First-principles data

## C12H14O5S (space group P-1, triclinic)
r2SCAN+rVV10 results
energy separation between the two highest valence bands: 0.01 eV

## intermetallic Fe5Pt4Ni4 (space group I4/m, tetragonal)
EAM (force field) results
GH: 36.55 GPa
VRH Young's modulus: 102.8 GPa
elastic tensor component C11: 204.7 GPa
elastic tensor component C12: 168.6 GPa
elastic tensor component C13: 166.8 GPa
elastic tensor component C33: 235.2 GPa

## cesium cadmium aluminum antimonide (CsCdAlSb2) (space group Cmme, orthorhombic)
r2SCAN+rVV10 results
calculated electronic band gap: 0.52 eV

## zirconium hafnium selenide (ZrHf3Se8) (space group R-3m, rhombohedral)
r2SCAN+rVV10 results
formation energy per atom: -1.55 eV/atom

## sodium lithium niobium selenide (NaLiNb2Se4) (space group P-3m1, trigonal)
DFT-r2SCAN results
heat capacity per unit mass at constant volume and 298 K: 0.347 kJ/(kg K)

## lithium hafnium fluoride (Li2HfF6) (space group P-31m, trigonal), evaluated at temperature T = 300 K
DFT-r2SCAN results
size of cubic forces relative to harmonic forces in per cent for classical thermal motion: 20
percentage contribution of four-phonon processes to the scattering of heat-carrying phonons: 10
coherences' conductivity κC as a percentage of total lattice thermal conductivity: 12

## intermetallic TiPdNiGa (space group F-43m, cubic), lattice parameters set to TiPdNiAl values
MACE-MPA-0 (machine-learned potential) results
frequency of the lowest Γ-point optical mode (negative values denote imaginary frequencies): 109.4 cm^-1

## actinium palladium arsenide (AcPdAs) (space group P6_3/mmc, hexagonal)
DFT-HSE06 results
calculated electronic band gap: 0.00 eV

## BiRuSe (space group P21/c), I on Se's site, in the growth that favours it most
r2SCAN with HSE06 band edges results
remark: further charges may be stable
formation energy with the Fermi level at midgap: 1.65 eV

## In29.9Ge8.4O61.7 glass
r2SCAN+rVV10 results
remark: a learned potential made the glass
mass per unit volume: 6.318 g cm⁻³
modulus of elasticity: 97.567 GPa
average coordination number of the cations: 5.364
mean bond length: 2.090 Å
formation energy E_f: -1.780 eV/atom

## Ti2Pb6SrBa7O24 (space group R32, rhombohedral), gap: HSE06, wavelength: 589, thickness: 500
r2SCAN with independent particles and HSE06's gap, at long wavelengths results
static refractive index in the independent-particle approximation: 2.30
long-wavelength birefringence in the independent-particle approximation: 0.020

## yttrium bismuth oxide (Y3BiO3) (space group P-1, triclinic)
DFT-r2SCAN results
lattice parameter a: 3.904 Å
lattice parameter b: 6.836 Å
unit cell dimension c: 10.54 Å

## intermetallic Ir5Sn7 (space group I4mm, tetragonal), evaluated at temperature T = 300 K
DFT-r2SCAN results
wavenumber below which modes carry 50% of the heat in a polycrystal with 100 nm grains: 50 cm^-1
wavenumber below which modes carry 90% of the heat in a polycrystal with 100 nm grains: 110 cm^-1

## Zr3O3N2 (space group Cmcm)
DFT-r2SCAN results
Zr-projected mean phonon frequency: 226 cm^-1
O-projected mean phonon frequency: 410 cm^-1
N-projected mean phonon frequency: 547 cm^-1

## hafnium tantalum boride (HfTaB4) (space group P6/mmm, hexagonal), (11-20) surface plane, 4.7 Å thin film
DFT-PBEsol results
work function Φ: 4.78 eV

## ScBrI2 (space group C2/m, monoclinic)
rVV10 results
calculated electronic band gap: 1.17 eV